1. hexagonal calcium palladium boride CaPd2B in P6_222, No. 180: r2SCAN closest Pd–B contact distance 2.09 Å, closest Ca–B contact distance 3.00 Å